DFT results

We ran DFT (r2SCAN) on RhPt2Zn [P4/mmm] and found that its elastic stiffness C11 is 304 GPa, its elastic stiffness C12 is 219 GPa, its elastic stiffness C13 is 189 GPa, its elastic stiffness C33 is 308 GPa, its elastic stiffness C44 is 101 GPa and its elastic stiffness C66 is 136 GPa.
When Zn4SiGeSe8 [I-4] is calculated with hybrid DFT (HSE06), the atomic volume is 23.8 A^3/atom.
We ran r²SCAN+rVV10 on the (010) surface of K2CuNbS4 [Fddd] (ending in 2 S over K2CuNb) and found that its E_surf is 0.36 J/m^2.
When La6Ag2Zn [P-3m1] is calculated with PET-MAD-S 1.6 (machine-learned potential), the atomic volume is 29.7 A^3/atom.
We ran r²SCAN+SOC on electrons in (H3O)2ZrF6 [C2/c] (remark: The electrons are so heavy that they may hop rather than move in bands, which the calculation assumes) and found that its thermopower S with 1e+18 carriers/cm³ at room temperature is -831 uV/K, its thermopower S with 1e+19 carriers/cm³ at room temperature is -632 uV/K, its thermopower S with 1e+20 carriers/cm³ at room temperature is -433 uV/K and its thermopower S with 1e+21 carriers/cm³ at room temperature is -229 uV/K.
When Re2Co2Pd2GaAl [P-4m2] is calculated with DFT (PBEsol), the lowest q = 0 optical phonon frequency ν_opt (minus sign if imaginary) is 76.79 1/cm.
We ran r²SCAN+rVV10 with HSE06 band edges on an O vacancy (VO) in o'-phosphoric anhydride (8d (0.13, 0.0, 0.29), at the defect's most favourable chemical potentials) and found that its defect formation energy E^f for a mid-gap Fermi level is 1.67 eV.
We ran DFT (r2SCAN) on the (01-11) surface of Nb2C [P-3m1] (ending in Nb over C) and found that its E_vac − E_F is 4.33 eV.
When PbAs [P6_3/mmc] is calculated with r²SCAN+rVV10, the average DOS within approximately ±0.2 eV of the Fermi level is 0.403 states/eV per atom, the ⟨v_F⟩ is 7.028 10⁵ m/s and the structural energy difference relative to the C2/m form is 46.54 meV per atom.
When the 119Sn Mössbauer spectrum of Ti6ZnSn [Pm-3] is calculated with DFT (r2SCAN), the isomer shift at Sn nuclei (CaSnO3 or SnO2 standard) is 1.54 mm/s, the Sn Mössbauer ΔE_Q is 0.04 mm/s, the EFG V_zz (Sn) is -0.46 ×10²¹ V/m² and the tin electric field gradient (EFG) asymmetry parameter is 0.71.
We ran DFT (r2SCAN) on AgCu2F5 [Cmcm] and found that its m*_DOS (electrons) is 6.6 m0, its effective density of states in the conduction band at room temperature is 4.3e+20 cm⁻³, its gap to the next-higher conduction band in the same spin channel is 0.01 eV, its effective hole mass is 4.3 m0, its m*_DOS,h is 15 m0 and its 300 K effective density of valence-band states N_V is 1.4e+21 cm⁻³.
We ran DFT (r2SCAN) on TlCaHfF7 [Cmcm] and found that its energy separation between the two highest valence bands is 0.00 eV.
We ran r²SCAN+U on Ba2NpMoO6 [C2/m] and found that its effective mass of holes normal to the (100) plane is 2.1 m0 and its m_h* (∥ b) is 4.6 m0.
We ran DFT (r2SCAN) on half-Heusler TiCoAs and found that its frequency of the most intense Raman mode is 289 1/cm, its percentage of the total Raman spectral area in the strongest line is 91, its scattering efficiency of the most intense Raman band is 6900 ×10⁻⁹ per cm per sr, its sum of the scattering efficiencies of all Raman lines is 7600 ×10⁻⁹ per cm per sr and its average electronic contribution to the dielectric constant is 17.65.
We ran DFT (r2SCAN) on KBiTiVO6 [Pma2] and found that its maximum local magnetic moment is 0.68 μ_B, its volume magnetization μ_0M is 0.00 T and its FM stabilisation energy against the most favourable competing order is -5 meV per magnetic atom.
When TaV2S5Se [P3m1] is calculated with rVV10, the average DOS within approximately ±0.2 eV of the Fermi level is 0.560 states/eV per atom, the spin polarisation of the electronic states near the Fermi level is -34.82 %, the G_VRH is 27.74 GPa, the Hill-averaged Young's modulus is 70.27 GPa, the elastic stiffness constant C11 is 168.0 GPa and the elastic stiffness constant C12 is 54.53 GPa.